With r2SCAN + spin-orbit coupling, we obtain for electrons in Mg3SeS2 (Cc) a 600 K Seebeck coefficient when doped to 1e+18 carriers per cubic centimeter of -416 μV/K, a 600 K Seebeck coefficient when doped to 1e+19 carriers per cubic centimeter of -227 μV/K and a 600 K Seebeck coefficient when doped to 1e+20 carriers per cubic centimeter of -110 μV/K.

With HSE06 + spin-orbit coupling, we obtain for electrons in Al4C2SeS (I-4) a 600 K Seebeck coefficient when doped to 1e+18 carriers per cubic centimeter of -448 μV/K, a 600 K Seebeck coefficient when doped to 1e+19 carriers per cubic centimeter of -257 μV/K and a 600 K Seebeck coefficient when doped to 1e+20 carriers per cubic centimeter of -112 μV/K.

Calculations on conduction-band electrons in Ti(AsO<sub>4</sub>)F (No. 15) with r2SCAN + spin-orbit coupling yield a 600 K Seebeck coefficient when doped to 1e+18 carriers per cubic centimeter of -780 μV/K, a 600 K Seebeck coefficient when doped to 1e+19 carriers per cubic centimeter of -582 μV/K, a 600 K Seebeck coefficient when doped to 1e+20 carriers per cubic centimeter of -384 μV/K and a 600 K Seebeck coefficient when doped to 1e+21 carriers per cubic centimeter of -192 μV/K.

Calculations on holes in AlGeP (P3m1) with r2SCAN + spin-orbit coupling (remark: The undoped crystal's own electrons and holes change the coefficient by 10 μV/K or more up to 10¹⁸ per cm³ at 900 K, and the second set's often at heavier doping and lower temperature too. Those values hang on the gap, and on giving electrons and holes the same relaxation time. r2SCAN usually makes a gap too narrow. HSE06 gives these bands a gap of 1.20 eV) yield a 600 K Seebeck coefficient when doped to 1e+18 carriers per cubic centimeter of 511 μV/K, a 600 K Seebeck coefficient when doped to 1e+19 carriers per cubic centimeter of 318 μV/K, a 600 K Seebeck coefficient when doped to 1e+20 carriers per cubic centimeter of 157 μV/K and a 600 K Seebeck coefficient when doped to 1e+21 carriers per cubic centimeter of 41 μV/K.

Calculations on electrons in As2Se2S (R3m) with r2SCAN + spin-orbit coupling (remark: The undoped crystal's own electrons and holes change the coefficient by 10 μV/K or more up to 10¹⁹ per cm³ at 900 K, and the second set's often at heavier doping and lower temperature too. Those values hang on the gap, and on giving electrons and holes the same relaxation time. r2SCAN usually makes a gap too narrow. HSE06 gives these bands a gap of 0.97 eV) yield a 600 K Seebeck coefficient when doped to 1e+18 carriers per cubic centimeter of -560 μV/K, a 600 K Seebeck coefficient when doped to 1e+19 carriers per cubic centimeter of -374 μV/K, a 600 K Seebeck coefficient when doped to 1e+20 carriers per cubic centimeter of -197 μV/K and a 600 K Seebeck coefficient when doped to 1e+21 carriers per cubic centimeter of -108 μV/K.

Calculations on electrons in K3VO3S (P21/m) with HSE06 + spin-orbit coupling (remark: The electrons are so heavy that they may hop rather than move in bands, which the calculation assumes) yield a 600 K Seebeck coefficient when doped to 1e+18 carriers per cubic centimeter of -794 μV/K, a 600 K Seebeck coefficient when doped to 1e+19 carriers per cubic centimeter of -595 μV/K, a 600 K Seebeck coefficient when doped to 1e+20 carriers per cubic centimeter of -397 μV/K and a 600 K Seebeck coefficient when doped to 1e+21 carriers per cubic centimeter of -198 μV/K.

With r2SCAN + spin-orbit coupling, we obtain for conduction-band electrons in ZrGeTe<sub>3</sub>Se (No. 36) (remark: The undoped crystal's own electrons and holes change the coefficient by 10 μV/K or more up to 10¹⁸ per cm³ at 600 K and up to 10¹⁹ at 900 K, and the second set's often at heavier doping and lower temperature too. Those values hang on the gap, and on giving electrons and holes the same relaxation time. r2SCAN usually makes a gap too narrow. HSE06 gives these bands a gap of 0.84 eV) a 600 K Seebeck coefficient when doped to 1e+18 carriers per cubic centimeter of -515 μV/K, a 600 K Seebeck coefficient when doped to 1e+19 carriers per cubic centimeter of -406 μV/K, a 600 K Seebeck coefficient when doped to 1e+20 carriers per cubic centimeter of -218 μV/K and a 600 K Seebeck coefficient when doped to 1e+21 carriers per cubic centimeter of -64 μV/K.

Calculations on conduction-band electrons in Mg<sub>3</sub>CdO<sub>4</sub> (No. 47) with r2SCAN + spin-orbit coupling yield a 600 K Seebeck coefficient when doped to 1e+18 carriers per cubic centimeter of -436 μV/K, a 600 K Seebeck coefficient when doped to 1e+19 carriers per cubic centimeter of -243 μV/K and a 600 K Seebeck coefficient when doped to 1e+20 carriers per cubic centimeter of -87 μV/K.

With r2SCAN + spin-orbit coupling, we obtain for conduction-band electrons in MgCd<sub>2</sub>O<sub>3</sub> (No. 164) a 600 K Seebeck coefficient when doped to 1e+18 carriers per cubic centimeter of -386 μV/K, a 600 K Seebeck coefficient when doped to 1e+19 carriers per cubic centimeter of -197 μV/K and a 600 K Seebeck coefficient when doped to 1e+20 carriers per cubic centimeter of -63 μV/K.

With r2SCAN + spin-orbit coupling, we obtain for conduction-band electrons in silver orthothiophosphate (No. 31) a 600 K Seebeck coefficient when doped to 1e+18 carriers per cubic centimeter of -408 μV/K, a 600 K Seebeck coefficient when doped to 1e+19 carriers per cubic centimeter of -218 μV/K and a 600 K Seebeck coefficient when doped to 1e+20 carriers per cubic centimeter of -76 μV/K.

Calculations on conduction-band electrons in BaAg<sub>2</sub>GeSe<sub>2</sub>S<sub>2</sub> (No. 5) with HSE06 + spin-orbit coupling yield a 600 K Seebeck coefficient when doped to 1e+18 carriers per cubic centimeter of -495 μV/K, a 600 K Seebeck coefficient when doped to 1e+19 carriers per cubic centimeter of -302 μV/K, a 600 K Seebeck coefficient when doped to 1e+20 carriers per cubic centimeter of -135 μV/K and a 600 K Seebeck coefficient when doped to 1e+21 carriers per cubic centimeter of -57 μV/K.

Calculations on conduction-band electrons in Ba<sub>5</sub>Ti<sub>2</sub>N<sub>6</sub> (No. 2) with HSE06 + spin-orbit coupling yield a 600 K Seebeck coefficient when doped to 1e+18 carriers per cubic centimeter of -598 μV/K, a 600 K Seebeck coefficient when doped to 1e+19 carriers per cubic centimeter of -401 μV/K, a 600 K Seebeck coefficient when doped to 1e+20 carriers per cubic centimeter of -210 μV/K and a 600 K Seebeck coefficient when doped to 1e+21 carriers per cubic centimeter of -69 μV/K.